{"compound": "CoNi2", "space_group": "I41/amd", "system": "(001) surface, 10.3 Å film", "method": "DFT-r2SCAN", "specific surface energy [J m-2]": 2.5}
{"compound": "NdZn5", "space_group": "P6/mmm", "method": "DFT-r2SCAN", "interband part of Im ε(ω) at a photon energy of 0.5 eV": 54, "interband part of Im ε(ω) at a photon energy of 0.75 eV": 28, "interband part of Im ε(ω) at a photon energy of 1 eV": 27, "interband part of Im ε(ω) at a photon energy of 1.25 eV": 27, "interband part of Im ε(ω) at a photon energy of 1.5 eV": 21, "interband part of Im ε(ω) at a photon energy of 2 eV": 24}
{"compound": "Hf1 Mo1 Nb1", "space_group": "Imma", "method": "DFT-r2SCAN", "⟨ε2^inter⟩ (800–2500 nm)": 47}
{"compound": "Al1 Ni6 V1", "space_group": "P6₃/mmc", "method": "DFT-r2SCAN", "E_f [eV/atom]": -0.3}
{"compound": "Al1 Au3 La2", "space_group": "Fmmm", "method": "DFT-r2SCAN", "occupation n_3p per Al atom": 2.3, "DOS-weighted average of E − EF over occupied Al 3p states [eV]": -2.39}
{"compound": "Br4 Ca1 Mn1", "space_group": "C2/m", "method": "r²SCAN+U+rVV10", "magnitude of CQ(Mn) [MHz]": 8.09, "highest nuclear quadrupole resonance frequency of manganese [MHz]": 2.29}
{"compound": "Ge2 Rh3 V1", "space_group": "Imma", "method": "DFT-r2SCAN", "average V Bader charge [e]": 1.02, "average Rh Bader charge [e]": -0.57, "average Ge Bader charge [e]": 0.35}
{"compound": "K5 O5 Sb1", "space_group": "C2", "method": "DFT-r2SCAN", "electron DOS effective mass [m0]": 0.48, "300 K effective density of conduction-band states NC [per cm³]": 8.2e+18, "energy separation to the next conduction band [eV]": 1.97, "hole eff. mass [m0]": 5.2, "mh* (DOS) [m0]": 12, "effective valence band density of states (300 K) [per cm³]": 1.1e+21}
{"compound": "Bi1 Rb1 Se2", "space_group": "R3̄m", "method": "r²SCAN+rVV10", "first-neighbor distance r(Bi–Se) [Å]": 2.97, "first-neighbor distance r(Rb–Se) [Å]": 3.41}
{"compound": "As3 Sc1 Y2", "space_group": "P3̄m1", "method": "DFT-r2SCAN", "remark": "metallic, and in good metals electrons carry most of the heat", "B/G ratio": 1.46, "P-wave velocity VP [km/s]": 5.51, "vt [km/s]": 3.29, "vm [km/s]": 3.64, "ΘD [K]": 380, "κph,min [W/m·K]": 0.83}
{"compound": "Sc3Mg2In3", "space_group": "Immm", "method": "DFT-r2SCAN", "magnetic moment [μ_B/atom]": 0.0}
{"compound": "P4S10", "space_group": "P-1", "method": "r²SCAN+rVV10", "first-neighbor distance r(P–S) [Å]": 1.91}
{"compound": "NiSiF₆·6H₂O", "space_group": "R3̄", "method": "r²SCAN+U+rVV10", "electron DOS effective mass [m0]": 33, "300 K effective density of conduction-band states NC [per cm³]": 4.8e+21, "energy of the next same-spin conduction band above the lowest conduction band [eV]": 0.00, "separation between Ec↑ and Ec↓ [eV]": 0.20, "hole eff. mass [m0]": 12, "mh* (DOS) [m0]": 12}
{"compound": "Au1 Ti1 Zn1", "space_group": "P6̄2m", "method": "DFT-r2SCAN", "energy width ΔE of the hyperbolic window [eV]": 0.00, "⟨ε2^inter⟩ (800–2500 nm)": 38}
{"compound": "F1 La1 Se2 Sr1", "space_group": "P4/nmm", "method": "r²SCAN+rVV10", "remark": "elastically unstable", "C11 [GPa]": 101, "C12 [GPa]": 36.1, "C13 [GPa]": 37.7, "C33 [GPa]": 74.2, "C44 [GPa]": -7.3, "C66 [GPa]": 41.9}
{"compound": "OII-hafnium oxide", "system": "600 K", "method": "DFT-r2SCAN", "κph ∥ a [W/m·K]": 4.1, "lattice thermal conductivity along the b axis [W/m·K]": 4.7, "κ_lat (c axis) [W/m·K]": 3.3}